Calculated properties

YAlO2S (P4mm, #99) / LDA / unit cell volume 70.25 Å³ / number of atoms in the cell 5
Li4TiS3Br2 (Imm2, #44) / r2SCAN / unit cell volume 361.4 Å³ / number of formula units Z 2
intermetallic Y5Pt3 (C2/c, #15) / r2SCAN / unit cell volume 774.7 Å³ / number of atoms in the cell 32 / volume per atom 24.21 Å³
holmium rhodium silicide HoRh3Si7 (R-3c, #167) / r2SCAN+rVV10 / unit cell volume (hexagonal axes, Z = 6) 982.7 Å³
BiSnTe (P-3m1) / r2SCAN / unit cell volume 395.0 Å³ / number of atoms in the cell 12
BaSnF6 (R-3) / rev-vdW-DF2 / unit cell volume (hexagonal axes, 24 atoms) 354.5 Å³
SrPt2Ga (R-3m) / r2SCAN / unit cell volume (hexagonal axes, 36 atoms) 690.5 Å³
HNiS2 (Cmcm, #63) / r2SCAN / unit cell volume 223.8 Å³ / number of atoms in the cell 16
Sn2SiGeO8 (Pmmm, #47) / r2SCAN / unit cell volume (12 atoms) 125.2 Å³
paraguanajuatite (bismuth triselenide) / r2SCAN+rVV10 / unit cell volume (hexagonal axes) 436.4 Å³ / number of atoms in the cell 15
B2PSb (R3m, #160) / LDA / unit cell volume (hexagonal axes, 24 atoms) 350.8 Å³ / volume per atom 14.62 Å³
intermetallic TaIrCu3Ni (R3m, #160) / r2SCAN / unit cell volume (hexagonal axes, 18 atoms) 223.0 Å³ / volume per atom 12.39 Å³
ruthenium cobalt platinum silicide RuCoPtSi6 (P3m1, #156) / PET-OMat-S (machine-learned potential) / unit cell volume (9 atoms) 132.9 Å³
zirconium ruthenium nickel silicide ZrRuNiSi2 (I-4m2, #119) / PET-OMat-S (machine-learned potential) / unit cell volume (Z = 2) 147.1 Å³
intermetallic WAg (Cmme, #67) / SevenNet-l3i5 (machine-learned potential) (remark: doubtful: it relaxed to a cell whose proportions differ from the given one's by over 8%) / unit cell volume (8 atoms) 136.3 Å³ / volume per atom 17.04 Å³
matlockite-type BaFCl / LDA / unit cell volume 130.1 Å³ / number of atoms in the cell 6 / volume per atom 21.69 Å³
Sr2SCl2 (R-3m, #166) / r2SCAN+D4 / unit cell volume (hexagonal axes, Z = 3) 450.8 Å³
manganese titanium nitride Mn3TiN3 (P4/nmm, #129) / r2SCAN / unit cell volume 143.8 Å³ / number of atoms in the cell 14
Be2SSe (P-4m2, #115) / HSE06 / unit cell volume 62.41 Å³ / number of atoms in the cell 4 / volume per atom 15.60 Å³
ZrSnSe3Te (Cc) / rev-vdW-DF2 / unit cell volume 680.2 Å³ / number of formula units Z 4 / volume per atom 28.34 Å³
Hf2AlN (R-3m) / SevenNet-0 (machine-learned potential) / unit cell volume (hexagonal axes) 191.1 Å³ / number of formula units Z 3 / volume per atom 15.93 Å³
platinum silicide Pt7Si (Fm-3m, #225) / r2SCAN / unit cell volume (Z = 4) 480.9 Å³ / volume per atom 15.03 Å³
CsCl-type LuPd (Pm-3m, #221) / LDA / unit cell volume (2 atoms) 37.66 Å³
rock-salt calcium monotelluride / HSE06 / unit cell volume 259.8 Å³ / number of atoms in the cell 8 / volume per atom 32.48 Å³